Formula  Space group  System  Method  Remark  Result
RuNiSmGe2  I-4m2  pressurized to 4.5 GPa  r2SCAN meta-GGA  doubtful: the cells may be in different spin or electronic states, so their differences needn't come from the stated change  electronic density of states near the Fermi level (within about 0.2 eV) 1.423 states/eV per atom; DOS spin polarization near E_F 72.28 %; maximum local spin moment 5.554 μ_B
Sn2Zn2SbAs3(001)  C2  a half-occupied layer of Sb termination above Zn, from the bulk band edges  HSE06 hybrid DFT  -  surface EA 4.00 eV
ScSe2  C2/m  absolute temperature 600 K  r2SCAN meta-GGA  -  median speed of heat-carrying phonons along the lowest-κ direction 1.6 km/s; median lifetime of the phonons responsible for heat conduction along the hardest heat-flow direction 16 ps
TiMnCs2Te4  Fddd  -  HSE06 hybrid DFT  -  computed band gap E_g 1.36 eV
Zn5ZrY4  P4/mmm  -  r2SCAN meta-GGA  -  avg. Bader vol. (Y) 17.4 Å^3; avg. Bader vol. (Zr) 18.2 Å^3; avg. Bader vol. (Zn) 25.9 Å^3
InP(111)A on top of Bi2Se3(0001), fit 2  -  -  r2SCAN+rVV10 with HSE06 band edges  -  band offset VBM(InP) − VBM(Bi2Se3) 0.881 eV; band offset CBM(InP) − CBM(Bi2Se3) 2.04 eV
GeH3BCl5NSi  P21/m  -  r2SCAN+D3(BJ)  -  hole eff. mass (directional harmonic avg.) 2.583 m₀
Co4VTa  F-43m  -  r2SCAN meta-GGA  -  crystal density 10.55 g cm⁻³; E_compound − E_competing phases 55 meV atom⁻¹; cohesive energy 5.30 eV atom⁻¹; DOS at E_F 0.82 per eV per atom
BiAgCaSr  F-43m  absolute temperature 300 K  r2SCAN+rVV10  -  median heat-carrier MFP 20 nm; v_median of heat-carrying phonons 1.5 km/s; median relaxation time τ of the heat carriers 13 ps
Ga2At3  I41/amd  +1.5% biaxial strain in the (110) plane, other dimensions held  SCAN+rVV10  -  strain-induced change in total energy 1.723 meV atom⁻¹; average in-plane stress (tensile positive) 0.691 GPa
ScCuRbS3  Cmcm  -  r2SCAN meta-GGA  -  DOS-weighted average of E − E_F over occupied S 3p states -2.39 eV
WHoB4  Pbam  -  r2SCAN meta-GGA  -  elastic stiffness constant C11 514 GPa; elastic stiffness constant C12 93.0 GPa; elastic stiffness constant C13 105 GPa; elastic stiffness constant C22 509 GPa; elastic stiffness constant C23 115 GPa; elastic stiffness constant C33 453 GPa
In4HfMg3  I4/mmm  -  r2SCAN meta-GGA  -  Hf-site V_zz -2.87 ×10²¹ V/m²; η_Q(Hf) 0.00; absolute value of eQV_zz/h at the hafnium nucleus 234 MHz; highest NQR transition frequency for Hf 50.2 MHz; In-site V_zz 8.82 ×10²¹ V/m²; η_Q(In) 0.90
Fe4CoBi5O15  P1  -  r2SCAN+U  -  elastic stiffness constant C11 138 GPa; elastic stiffness constant C12 62.9 GPa; elastic stiffness constant C13 73.8 GPa; elastic stiffness constant C22 165 GPa; elastic stiffness constant C23 52.4 GPa; elastic stiffness constant C33 81.4 GPa
chalcopyrite InAlAs2  I-42d  interstitial Al, in the growth that favours it most  r2SCAN+rVV10 with HSE06 band edges  -  ΔH_f (E_F = E_VBM + E_g/2) 3.07 eV
Al6Ta7  R-3m  -  a learned potential, on a structure that the potential relaxed and DFT didn't  -  mean atomic volume of the structure optimised with a machine-learned potential and not with DFT 16.45 A^3/atom; formation energy from a machine-learning potential on its own relaxed structure without DFT relaxation -0.226 eV atom⁻¹; ML-potential decomposition energy (negative if stable, structure relaxed by the potential and not by DFT) 67 meV atom⁻¹
GaSrRbF6  P312  -  r2SCAN meta-GGA  -  per-atom electron population of the occupied F(2p) states 5.7; barycentre of the filled part of the F 2p band referenced to the valence band edge E_v -0.89 eV
ZnSb2  P21/c  temperature: 600, bands: hse06, carriers: holes, doping: 19  phonons at Γ and the response to a field (r2SCAN)  -  relative permittivity ε_r (static, AMSET input) 15.0; effective phonon energy for polar optical scattering 17 meV
melt-quenched amorphous Nb28.57O71.43  -  F at an interstitial site  HSE06 hybrid DFT  this method failed its lab check; a learned potential made the glass  standard deviation of the (0/-1) charge transition level above the VBM across sites 0.20 eV
Cd5Se3Te2  Cm  As substituting for Te (site 1 of 2), 1 in 6  DFT (PBEsol)  -  substitution energy E_sub 1.30 eV
Co2LiGe  Fm-3m  -  PBEsol+SOC  doubtful: the average over energy may be far from the value at the Fermi level itself, and can even change the other way  electronic density of states near the Fermi level (within about 0.4 eV) 0.859 states/eV per atom
La2IrPtZn4  Amm2  -  r2SCAN meta-GGA  -  per-atom electron population of the occupied Pt(5d) states 9.1; DOS-weighted average of E − E_F over occupied Pt 5d states -3.61 eV; per-atom electron population of the occupied Zn(3d) states 10; DOS-weighted average of E − E_F over occupied Zn 3d states -7.24 eV
Fe3As2O16  P1  -  r2SCAN+U  -  per-atom electron population of the occupied O(2p) states 4.5; barycentre of the filled part of the O 2p band referenced to the valence band edge E_v -3.48 eV
EuBe13  Fm-3c  -  r2SCAN meta-GGA  -  per-atom electron population of the occupied Eu(5d) states 1.9; DOS-weighted average of E − E_F over occupied Eu 5d states -2.78 eV; per-atom electron population of the occupied Eu(4f) states 6.7; DOS-weighted average of E − E_F over occupied Eu 4f states -0.29 eV